Sc6Si2C (space group #225) by DFT-r2SCAN -> total magnetic moment per atom 0.19 Bohr magnetons per atom
La3Pt4In7 (space group #12) by DFT-r2SCAN -> calculated energy gap 0.00 eV
monolayer WSeTe stacked on monolayer MgAl2Se4 by HSE06 with r2SCAN's spin-orbit shift -> calculated Eg(MgAl2Se4) 2.101 eV, calculated Eg(WSeTe) 1.493 eV
O3-NaRhO2, Na on the Rh site (Na_Rh) by r2SCAN with HSE06 band edges -> unpaired electron count at charge +1 3, unpaired electron count at charge 0 2, unpaired electron count at charge -1 1, unpaired electron count at charge -2 0.00
Ta3NbS8 (space group R-3m) by HSE06+D3(BJ) (remark: without LO-TO splitting) -> highest-frequency Γ mode without LO–TO splitting 410 cm⁻¹
NiRh6Pt (space group #123) by DFT-r2SCAN -> position of the reflectivity dip 420 nm, dip reflectance 71 %
Eu2BiSb2 (space group #71) by DFT-PBEsol -> total magnetic moment per atom 2.72 Bohr magnetons per atom
iron vanadate (space group #63) by DFT-HSE06 -> calculated direct gap Eg^dir 3.36 eV; vs observed: FeVO4 (phase I, P-1): band gap 2.1 eV
BiIn2SbTe4 (space group #10), at 300 K by r2SCAN+rVV10 -> cubic anharmonicity of the forces at classical thermal amplitudes as a percentage of the harmonic term 26, percentage contribution of four-phonon processes to the scattering of heat-carrying phonons 15, percentage of κ_lat carried by phonon coherences 15
SrCaNi2Zn (space group #44), on the lattice of SrCaPd2Zn by DFT-PBEsol -> frequency of the lowest Γ-point optical mode (negative values denote imaginary frequencies) 88.98 cm⁻¹
Cr3WO6 (space group #146) by r2SCAN+U -> formation energy per atom -2.16 eV per atom
InAl3P3As (space group #160), neutral In vacancy (V_In), 32-atom cell, from the pure elements by DFT-HSE06 (remark: doubtful: it includes the strain energy of another functional's geometry) -> formation energy E_f 4.65 eV
joegoldsteinite (manganese thiochromite) by DFT-HSE06 (remark: without scattering by spins) -> a-axis lattice thermal conductivity at 300 K (BTE, HSE06) 19.09 W m-1 K-1, lattice thermal conductivity along the b axis at 300 K from the Boltzmann transport equation with HSE06 19.09 W m-1 K-1, BTE-predicted c-direction phonon thermal conductivity κph at 300 K in HSE06 19.09 W m-1 K-1, direction-averaged LTC in the isotopically pure limit at 300 K (phonon BTE at the HSE06 level) 19.34 W m-1 K-1, maximum directional lattice thermal conductivity κ_lat at T = 300 K (BTE with HSE06 force constants) 19.09 W m-1 K-1
V4CoRu5 (space group #123) by DFT-r2SCAN -> maximum ρλ over the transport axes 22.6 ×10⁻¹⁶ Ω m², current spin polarisation P -19 %
CuAm3GeS7 (space group #173) by DFT-r2SCAN -> absolute value of the spin moment μS at the Cu site (SOC included) 0.14 μB, absolute value of the spin moment μS at the Am site (SOC included) 5.72 μB, total spin moment M_spin with spin–orbit coupling (SOC) 17.51 μB per formula unit
Ag15InGa4 (space group #123) by DFT-r2SCAN -> maximum ρλ over the transport axes 10.9 ×10⁻¹⁶ Ω m²